Simulation summary

* Lu2CdS4 in Fd-3m, at 300 K: r2SCAN cubic force at classical thermal amplitudes (% of harmonic) 20, percentage of the inverse lifetime of heat-carrying phonons due to four-phonon collisions 9, percentage contribution of tunneling to thermal conductivity 3
* In₂Ga₄O₉ in P3̄c1, #165, at 600 kelvin: r2SCAN cubic force at classical thermal amplitudes (% of harmonic) 19, percentage of the inverse lifetime of heat-carrying phonons due to four-phonon collisions 12, percentage contribution of tunneling to thermal conductivity 25
* YGeF7 in P21/c, at 300 K: r2SCAN cubic force at classical thermal amplitudes (% of harmonic) 16, percentage of the inverse lifetime of heat-carrying phonons due to four-phonon collisions 9, percentage contribution of tunneling to thermal conductivity 15
* RbMg₄Sb₃ in P4/mmm, #123, at 300 kelvin: r2SCAN+rVV10 cubic force at classical thermal amplitudes (% of harmonic) 22, percentage of the inverse lifetime of heat-carrying phonons due to four-phonon collisions 18, percentage contribution of tunneling to thermal conductivity 4
* Gd₂MoO₆ in I4₁/acd, #142, at 300 kelvin: r2SCAN cubic force at classical thermal amplitudes (% of harmonic) 14, percentage of the inverse lifetime of heat-carrying phonons due to four-phonon collisions 9, percentage contribution of tunneling to thermal conductivity 21
* shimazakiite-4O (Ca₂B₂O₅), at 300 kelvin: r2SCAN cubic force at classical thermal amplitudes (% of harmonic) 13, percentage of the inverse lifetime of heat-carrying phonons due to four-phonon collisions 13, percentage contribution of tunneling to thermal conductivity 15
* Mg₂Co₃CrS₈ in R3̄m, #166, at 300 kelvin: r2SCAN cubic force at classical thermal amplitudes (% of harmonic) 15, percentage of the inverse lifetime of heat-carrying phonons due to four-phonon collisions 4, percentage contribution of tunneling to thermal conductivity 1
* huntite-type TbAl₃(BO₃)₄, at 600 kelvin: r2SCAN cubic force at classical thermal amplitudes (% of harmonic) 16, percentage of the inverse lifetime of heat-carrying phonons due to four-phonon collisions 15, percentage contribution of tunneling to thermal conductivity 21
* Dy₂Co(SO₄)₂(TeO₃)₂ in P1̄, #2, at 300 kelvin: r2SCAN+U cubic force at classical thermal amplitudes (% of harmonic) 14
* BaNiP₂O₇ in P1̄, #2, at 300 kelvin: r2SCAN+U cubic force at classical thermal amplitudes (% of harmonic) 13, percentage of the inverse lifetime of heat-carrying phonons due to four-phonon collisions 14, percentage contribution of tunneling to thermal conductivity 9
* 6H-A Ba₃NiSb₂O₉, at 600 kelvin: r2SCAN+U cubic force at classical thermal amplitudes (% of harmonic) 22, percentage of the inverse lifetime of heat-carrying phonons due to four-phonon collisions 28, percentage contribution of tunneling to thermal conductivity 37
* CuAlF6 in R-3, at 300 K: r2SCAN cubic force at classical thermal amplitudes (% of harmonic) 16, percentage of the inverse lifetime of heat-carrying phonons due to four-phonon collisions 6, percentage contribution of tunneling to thermal conductivity 2
* Sr₂PbO₄ in Pbam, #55, at 600 kelvin: r2SCAN cubic force at classical thermal amplitudes (% of harmonic) 26, percentage of the inverse lifetime of heat-carrying phonons due to four-phonon collisions 11, percentage contribution of tunneling to thermal conductivity 11
* Cs₃SbS₄ in Pnma, #62, at 300 kelvin: r2SCAN+rVV10 cubic force at classical thermal amplitudes (% of harmonic) 23, percentage of the inverse lifetime of heat-carrying phonons due to four-phonon collisions 24, percentage contribution of tunneling to thermal conductivity 44
* NiAu₂GeO₄ in P2/m, #10, at 300 kelvin: r2SCAN+U cubic force at classical thermal amplitudes (% of harmonic) 16, percentage of the inverse lifetime of heat-carrying phonons due to four-phonon collisions 14, percentage contribution of tunneling to thermal conductivity 1
* SrCaP₂ in P6̄2m, #189, at 300 kelvin: r2SCAN+rVV10 cubic force at classical thermal amplitudes (% of harmonic) 20, percentage of the inverse lifetime of heat-carrying phonons due to four-phonon collisions 4, percentage contribution of tunneling to thermal conductivity 3